DFT results

When HfNiPdGa in F-43m is calculated with r²SCAN, the N(EF) with SOC is 0.59 per eV per atom.
We ran r²SCAN on VWIr2 in Cmmm and found that its N(EF) with SOC is 0.75 per eV per atom and its atomisation energy per atom including spin-orbit effects is 6.66 eV atom⁻¹.
We ran r²SCAN on Zr2Ni3AuAl2 in P3m1 and found that its N(EF) with SOC is 0.29 per eV per atom.
When CaZr4Ir5 in P4/mmm is calculated with r²SCAN, the N(EF) with SOC is 0.66 per eV per atom and the atomisation energy per atom including spin-orbit effects is 6.44 eV atom⁻¹.
When Li2Ba2PtO6 in R-3m is calculated with r²SCAN, the N(EF) with SOC is 0.26 per eV per atom.
We ran r²SCAN on Sc3WMn8 in P1 and found that its N(EF) with SOC is 0.77 per eV per atom and its atomisation energy per atom including spin-orbit effects is 3.81 eV atom⁻¹.
We ran r²SCAN on HfCo6Zn6 in Immm and found that its N(EF) with SOC is 0.43 per eV per atom and its atomisation energy per atom including spin-orbit effects is 3.38 eV atom⁻¹.
We ran r²SCAN on Hf2GeSi in P21/m and found that its N(EF) with SOC is 0.20 per eV per atom.